According to DFT-r2SCAN, KEr2CuSe4 (potassium erbium copper selenide) (Cmcm, No. 63) has a quadrupole coupling size (Cu) of 14.1 MHz and a highest NQR line (Cu) of 7.92 MHz.
At the r2SCAN with HSE06 band edges level, N_O in Bi3(TeO6)(BO3) (P63, No. 173) (site 6c at 0.12 0.58 0.72) shows an emission width at 300 K (electron capture at charge 0) of 0.59 eV.
At the DFT-r2SCAN level, PbO2 (plumbic oxide) (C2/m, No. 12) shows a mean Bader charge (Pb) of 2.16 e and a mean Bader charge (O) of -1.08 e.
At the DFT-PBEsol level, the Ni-Al compound Ni5Al6 (Immm, No. 71) (+2% biaxial strain in the (001) plane, other dimensions held) shows a density of states within about 0.4 eV of the Fermi level of 0.411 states/eV per atom, an energy relative to the unstrained cell of 10.89 meV/atom and a mean in-plane stress, positive in tension of 6.761 GPa.
At the r2SCAN+rVV10 level, Ag3TaTe4 (silver tantalum telluride) (P-43m, No. 215) shows a nearest neighbours (Ta–Te) of 2.70 Å and a nearest neighbours (Ag–Te) of 2.73 Å.
According to r2SCAN with HSE06 band edges, Hg on Al's site in defect chalcopyrite HgAl2Se4 (I-4) (site 2b at 0 0 0.5, in the growth that favours it most) (remark: further charges may be stable) has a formation energy with Fermi level in mid gap of 0.68 eV.
According to DFT-HSE06, MnInCrO4 (Imma) has a computed least direct gap of 3.44 eV.
At the r2SCAN+rVV10 level, RbBa4Sb3O (I4/mcm, No. 140) shows an energy above hull of 0.0 meV/atom, a cohesive energy of 3.90 eV/atom, a density of 5.11 g/cm³ and a formation energy with spin-orbit coupling of -1.568 eV/atom.
According to DFT-r2SCAN, ordered Ba1.5Sr0.5Si (Pmc21, No. 26) (at 300 K) has a median free path (heat carriers) of 17 nm, a median speed (heat carriers) of 1.5 km/s and a median lifetime (heat carriers) of 10 ps.
At the mBEEF level, B5N3PAs (Imm2, No. 44) (+4.5% biaxial strain in the (100) plane) shows an energy relative to the unstrained cell of 59.43 meV/atom and a mean in-plane stress, positive in tension of 24.02 GPa.
At the DFT-r2SCAN level, the Y-Zn compound Y2Zn (I4/mmm, No. 139) shows a wavelength (dip in reflectance) of 580 nm and a reflectance (dip in reflectance) of 46 %.
At the DFT-HSE06 level, SrAg2CrF8 (strontium silver chromium fluoride) (P2/m, No. 10) shows a computed least direct gap of 0.60 eV.
According to r2SCAN+rVV10 shifted to the HSE06 gap, TlYSeS (P63mc, No. 186) has a computed onset above band gap of 1.33 eV, an onset of direct absorption at 10 per μm of 3.59 eV, a direct absorption at 589 nm of 0.00 per μm and an efficiency of an ideal solar cell 0.5 μm thick by direct absorption of 1.5 %.
At the DFT-r2SCAN level, Nb2MoO8 (niobium molybdenum oxide) (P1, No. 1) shows a shear modulus of 55.6 GPa, a Young's modulus of 147 GPa, a Poisson ratio of 0.33, a density of 4.39 g/cm³, a hydrostatic bulk modulus of 134 GPa and a universal anisotropy index of 0.71.
According to DFT-r2SCAN, AgInTeSe (Cc, No. 9) has a band gap's slope at 300 K (by vibrations at a fixed lattice) of 0.01 meV/K, a band gap's zero point shift (by vibrations at a fixed lattice) of -21 meV and a band gap's shift at 300 K (by vibrations at a fixed lattice) of -11 meV.
According to r2SCAN+rVV10, Cs2KPBr6 (P21/c, No. 14) has a field gradient Vzz (Cs) of 1.96 ×10²¹ V/m², a field gradient's asymmetry (Cs) of 0.90, a quadrupole coupling size (Cs) of 0.163 MHz, a highest NQR line (Cs) of 0.032 MHz, a field gradient Vzz (K) of 0.22 ×10²¹ V/m² and a field gradient's asymmetry (K) of 0.39.
At the HSE06 with spin–orbit coupling level, CB electrons in GaSnO(BO3) (Pnma, No. 62) shows a Seebeck coefficient at 300 K (doping 1e+18 per cm³) of -672 μV/K, a Seebeck coefficient at 300 K (doping 1e+19 per cm³) of -474 μV/K, a Seebeck coefficient at 300 K (doping 1e+20 per cm³) of -276 μV/K and a Seebeck coefficient at 300 K (doping 1e+21 per cm³) of -88 μV/K.
According to r2SCAN+rVV10, C30H28N2O14Zn3 (P-1) has a bulk modulus of 24 GPa.
At the r2SCAN+U level, Rb2PdPu3O12 (rubidium palladium plutonium oxide) (R-3, No. 148) shows an energy above hull of 103 meV/atom and a density of 6.31 g/cm³.
At the PET-OMat-S (machine-learned potential) level, Al2SSe2 (I41md, No. 109) shows a shear modulus (Hill average) of 19.05 GPa, a Young's modulus (Hill average) of 46.35 GPa, an elastic constant C11 of 70.34 GPa, an elastic constant C12 of 12.29 GPa, an elastic constant C13 of 10.35 GPa and an elastic constant C33 of 44.46 GPa.
At the r2SCAN shifted to the HSE06 gap with spin–orbit coupling level, CaPb4Te5 (I4/mmm) shows a computed onset above band gap of 0.02 eV, an onset of direct absorption at 10 per μm of 1.02 eV, a direct absorption at 589 nm of 82 per μm and an efficiency of an ideal solar cell 0.5 μm thick by direct absorption of 13.5 %.
According to mBEEF, Ba4SbTe2I (I4/mmm) has a mean electron mass of 0.40 electron masses.
At the DFT-r2SCAN level, CuZnS2O8 (C2/m, No. 12) (+0.75% biaxial strain in the (001) plane) shows a net moment of 0.08 μB per atom.
According to r2SCAN+D3(BJ)-ATM, Zn2SnSiP4 (I-4, No. 82) has a mean electron mass of 0.40 electron masses.
According to DFT-r2SCAN, MgZn3(CO3)4 (R-3, No. 148) has a distance to the next valence band of 0.03 eV.
At the DFT-r2SCAN level, Hf2ZrZn6 (P6/mmm) shows an electrons per atom (filled shells, Hf 5d) of 3.7, a band centre from the Fermi level (filled shells, Hf 5d) of -1.94 eV, an electrons per atom (filled shells, Zr 4d) of 3.6, a band centre from the Fermi level (filled shells, Zr 4d) of -1.70 eV, an electrons per atom (filled shells, Zn 3d) of 9.9 and a band centre from the Fermi level (filled shells, Zn 3d) of -7.27 eV.
At the r2SCAN+U level, CuCoPdO4 (copper cobalt palladium oxide) (Imma, No. 74) (at 600 K) shows a cubic forces at classical thermal displacements percent of harmonic of 20, a four phonon percent of heat carrying phonons scattering of 13 and a tunnelling percent of conductivity of 5.
According to r2SCAN+rVV10 with HSE06 band edges, hexagonal MoS2(0001) on top of SrSb2O6(11-20) has a valence offset (film less substrate) of 3.05 eV and a conduction offset (film less substrate) of -0.36 eV.
At the DFT-r2SCAN level, Rb3K11(Se3)(PO4)4 (P1, No. 1) shows a computed band gap of 1.35 eV.
According to DFT-r2SCAN, GaCr5Se8 (gallium chromium selenide) (C2/m, No. 12) has an electron mass (along b) of 0.87 m_e, an electron mass (at 15° from the normal to the ab plane) of 1.1 m_e and an electron mass (at 15° from a) of 2.1 m_e.
In the lab, Mg2InSbO6 (rhombohedral Mg3TeO6 type, R-3) shows a density of 5.43 g/cm³ (X-ray density). According to DFT-HSE06, Mg2InSbO6 (R3, No. 146) has a computed least direct gap of 4.26 eV, a computed band gap with spin-orbit coupling of 4.16 eV, a density of 5.64 g/cm³ and an energy above competing phases of 7 meV/atom.
At the DFT-r2SCAN level, the Sr-Mg-In-Ga compound Sr2MgIn4Ga3 (P-4m2, No. 115) (remark: metallic, and in good metals electrons carry most of the heat) shows a bulk over shear modulus of 2.02, a longitudinal sound speed of 3.66 km/s, a transverse sound speed of 2.00 km/s, a mean sound speed of 2.23 km/s, a Debye temperature of 226 K and a minimum lattice thermal conductivity of 0.49 W/(m K).